Computed values

## NaCr(CO3)2 in R-3, no. 148
r2SCAN + spin-orbit coupling results
spin magnetisation: 0.34 T

## P42/mnm SnO2(110) on P21/c Ag2SiS3(001)
r2SCAN+rVV10 results
work of separation: 0.501 J/m²
shortest distance across: 2.28 Å
interface dipole: 0.387 eV